First-principles data

At the r²SCAN with HSE06 band edges level, arsenic-site oxygen (OAs) in MgAs4 (magnesium arsenide) [P4_12_12, #92] (8b site (0.02, 0.9, 0.13), under growth conditions most favorable to the defect) shows a formation energy (charge +1, Fermi level at VBM) of 2.92 eV, a formation energy (charge 0, Fermi level at VBM) of 3.18 eV and a formation energy (charge -1, Fermi level at VBM) of 3.88 eV.

According to r²SCAN+rVV10 with HSE06 band edges, cadmium-site lithium (LiCd) in CdSe (cadmium selenide) [P6_3mc, #186] (Wyckoff position 2b at (1/3, 2/3, 0.25), growth conditions that minimize the defect formation energy) (remark: further charges may be stable) has a formation energy (charge +1, Fermi level at VBM) of 1.21 eV, a formation energy (charge 0, Fermi level at VBM) of 1.04 eV and a formation energy (charge -1, Fermi level at VBM) of 1.17 eV.

According to r²SCAN with HSE06 band edges, C on Sb's site in DyPtSb [F-43m] (in the growth that favours it most) has a formation energy (charge +1, Fermi level at VBM) of 5.69 eV, a formation energy (charge 0, Fermi level at VBM) of 5.03 eV and a formation energy (charge -1, Fermi level at VBM) of 5.04 eV.

According to r²SCAN with HSE06 band edges, the zirconium self-interstitial (Zr_i) in Zr2ON2 [P1, #1] (at the allowed chemical potentials that minimize its formation energy) (remark: further charges may be stable) has a formation energy (charge +4, Fermi level at VBM) of -1.07 eV, a formation energy (charge +2, Fermi level at VBM) of 2.26 eV, a formation energy (charge +1, Fermi level at VBM) of 4.45 eV and a formation energy (charge 0, Fermi level at VBM) of 6.97 eV.

According to r²SCAN with HSE06 band edges, the fluorine self-interstitial (F_i) in tetragonal MgF2 (at the allowed chemical potentials that minimize its formation energy) has a formation energy (charge +1, Fermi level at VBM) of 1.79 eV, a formation energy (charge 0, Fermi level at VBM) of 2.57 eV and a formation energy (charge -1, Fermi level at VBM) of 5.77 eV.

At the r²SCAN with HSE06 band edges level, interstitial H in Ag2BiO3 [Pnn2] (in equilibrium with the phases into which the crystal would decompose) shows a formation energy (charge +1, Fermi level at VBM) of -0.19 eV.

At the r²SCAN+rVV10 with HSE06 band edges level, a selenium vacancy (VSe) in alpha-SnSe [Pnma, #62] (at the allowed chemical potentials that minimize its formation energy) (remark: further charges may be stable) shows a formation energy (charge +2, Fermi level at VBM) of 0.39 eV, a formation energy (charge +1, Fermi level at VBM) of 1.13 eV and a formation energy (charge 0, Fermi level at VBM) of 1.50 eV.

At the r²SCAN with HSE06 band edges level, oxygen-site chlorine (ClO) in B-type Sc2O3 (Wyck. 2a, frac. coords. 0 0 0, most defect-favoring growth limit) (remark: further charges may be stable) shows a formation energy (charge +1, Fermi level at VBM) of -2.33 eV.

At the r²SCAN+rVV10 with HSE06 band edges level, Cl on O's site in C19H20O [Cmc21] (in equilibrium with the phases into which the crystal would decompose) shows a formation energy (charge 0, Fermi level at VBM) of 1.41 eV and a formation energy (charge -1, Fermi level at VBM) of 5.59 eV.

According to r²SCAN with HSE06 band edges, oxygen-site chlorine (ClO) in La2Pd2O5 (lanthanum palladium oxide) [P4_2/m, #84] (Wyckoff 8k, (x, y, z) = (0.2, 0.59, 0.24), lowest defect E_f over the allowed chemical potential range) has a formation energy (charge +1, Fermi level at VBM) of 0.99 eV, a formation energy (charge 0, Fermi level at VBM) of 3.11 eV and a formation energy (charge -1, Fermi level at VBM) of 5.50 eV.

At the r²SCAN with HSE06 band edges level, a magnesium vacancy (VMg) in orthorhombic MgGeN2 (at the allowed chemical potentials that minimize its formation energy) shows a formation energy (charge +2, Fermi level at VBM) of 5.04 eV, a formation energy (charge -1, Fermi level at VBM) of 7.44 eV and a formation energy (charge -2, Fermi level at VBM) of 9.51 eV.

At the r²SCAN with HSE06 band edges level, titanium-site aluminum (AlTi) in TiO2-B (4i site at (0.19, 0, 0.78), under the growth conditions most favorable for the defect) (remark: further charges may be stable) shows a formation energy (charge -1, Fermi level at VBM) of 2.78 eV.